Simulation summary

| Compound | Symmetry | expt. | Theory | Isochoric heat capacity (50 K) [J/(mol K)] | Isochoric heat capacity (100 K) [J/(mol K)] | Isochoric heat capacity (200 K) [J/(mol K)] | Isochoric heat capacity (298 K) [J/(mol K)] | Isochoric heat capacity (600 K) [J/(mol K)] | Isochoric heat capacity (1000 K) [J/(mol K)] |
|---|---|---|---|---|---|---|---|---|---|
| La2Zr2O5S2 | I4/mmm | - | r²SCAN | 40 | 113 | 196 | 230 | 261 | 270 |
| Sb2F7 | No. 11 | - | r²SCAN+rVV10 | 54.0 | 107.1 | 163.8 | 189.9 | 214.2 | 220.5 |
| KAuSe2 | No. 127 | - | r²SCAN+rVV10 | 43.6 | 74.4 | 92.0 | 96.0 | 98.8 | 99.6 |
| Cs2SnGe3O9 | No. 176 | - | r²SCAN | 76 | 150 | 237 | 285 | 344 | 362 |
| CsCuS | No. 63 | - | r²SCAN+rVV10 | 38.4 | 54.3 | 66.3 | 70.5 | 73.5 | 74.4 |
| Ge(SeO3)2 | No. 14 | - | r²SCAN | 24.3 | 64.8 | 125.1 | 161.1 | 203.4 | 216.0 |
| BeAs2 | No. 15 | - | r²SCAN | 13.2 | 31.5 | 51.9 | 61.5 | 70.8 | 73.5 |
| o-Ni4B3 | - | Ni4B3 (phase not stated): heat capacity 128.12 J/(mol K) (298 K) | r²SCAN | 14.0 | 53.9 | 107.1 | 135.1 | 162.4 | 170.1 |
| LaP5O14 | No. 14 | - | r²SCAN | 60 | 134 | 240 | 310 | 418 | 464 |
| Al6Ge5 | R-3c | - | r²SCAN | 64 | 146 | 224 | 250 | 267 | 272 |
| ordered Mg0.5Hg0.5Se | No. 8 | - | r²SCAN+rVV10 | 20.6 | 34.0 | 44.2 | 47.2 | 49.2 | 49.6 |
| Tm3PbC | No. 221 | - | r²SCAN | 55.5 | 85.5 | 106.0 | 114.5 | 122.0 | 123.5 |
| Ti2NbC | No. 12 | - | r²SCAN | 13.6 | 37.6 | 66.4 | 80.0 | 93.6 | 97.6 |
| MgNi4O8 | R-3m | - | r²SCAN+U | 14 | 55 | 155 | 221 | 292 | 312 |
| Ho3Cu3Sb4 | No. 220 | - | r²SCAN | 104 | 189 | 232 | 241 | 247 | 249 |
| ZnMnWO6 | No. 102 | - | r²SCAN+U | 19.8 | 60.3 | 126.9 | 165.6 | 206.1 | 216.9 |